First-principles data

[r2SCAN] As1 Rh1 Se1 [P213], (111) biaxial strain, ε = -0.75%: volume = 17.6 Å³/atom
[r²SCAN+rVV10] C10H12N2O2S [P-1]: formation energy = -0.22 eV/atom
[MACE-MPA-0 (machine-learned potential)] Cd3 S4 Se1 Zn2 [R3m], -1% [11-20] uniaxial strain: lowest optical phonon at the zone centre (negative if imaginary) = 23.93 cm⁻¹
[r²SCAN+rVV10] Al1 Ca3 Sb3 [Cmce]: electron density of states mass = 0.46 m_e, effective density of conduction states at 300 K = 8e+18 per cm³, distance to the next conduction band = 0.25 eV, hole mass = 0.68 m_e, hole density of states mass = 1.0 m_e, effective density of valence states at 300 K = 2.6e+19 per cm³
[r2SCAN] Ga6 Mg1 Zn5 [P2/m]: resistivity times mean free path along worst axis = 8.38 ×10⁻¹⁶ Ω m²
[r2SCAN] Mg2 Pd5 Pt5 [C2/m]: resistivity times mean free path along worst axis = 18.8 ×10⁻¹⁶ Ω m²
[r²SCAN shifted to the HSE06 gap] Ba1 N6 Pu2 Sr3 [C2/m]: refractive index at 589 nm (along c) = 2.44, refractive index at 589 nm (along b) = 2.67, refractive index at 589 nm (perpendicular to the bc plane) = 3.31
[r²SCAN+rVV10] CaInSe2 [P4/mmm]: resistivity times mean free path along worst axis = 25.4 ×10⁻¹⁶ Ω m²
[r2SCAN] Cu3 In1 Pd4 [I4/mmm]: electrons per atom (filled shells, In 5p) = 2.1, band centre from the Fermi level (filled shells, In 5p) = -3.93 eV
[LDA] ordered YSe0.5S0.5 [R3m]: lowest optical phonon at the zone centre (negative if imaginary) = 149.7 cm⁻¹
[r²SCAN+rVV10 and r²SCAN] GaSeS [P1] (remark: signs depend on the cell's orientation): piezoelectric strain coefficient (d11) = 0.3 pC/N, piezoelectric strain coefficient (d12) = -4.3 pC/N, piezoelectric strain coefficient (d13) = 1.5 pC/N, piezoelectric strain coefficient (d14) = -6.6 pC/N, piezoelectric strain coefficient (d15) = -3.6 pC/N, piezoelectric strain coefficient (d16) = -18.1 pC/N
[r2SCAN] In1 Ir1 O4 [P2/c]: density = 8.72 g/cm³, energy above competing phases = 81 meV/atom, cohesive energy = 4.65 eV/atom, states at Fermi level = 0.37 per eV per atom
[r2SCAN] Cu1 Ga1 Hf1 (11-24) surface [P63/mmc]: work function = 4.08 eV
[PBEsol] Mn11 Nb4 V3 [P4/mmm]: theoretical band gap = 0.00 eV
[r2SCAN] K7Au5O2 [Immm]: volume = 27.5 Å³/atom
[r²SCAN+rVV10 and r²SCAN] P2 Se6 Te1 [R3]: largest longitudinal e = 0.56 C/m², largest longitudinal d = 25.5 pC/N, largest shear d = 61.2 pC/N, size of hydrostatic d = 3.7 pC/N, largest longitudinal g = 94.8 mV m/N, largest thickness coupling k2 = 2.2 %